hexagonal Sc3MgC2 (scandium magnesium carbide) (P63/mmc) / DFT-r2SCAN / magnetic moment per formula unit 0.00 μB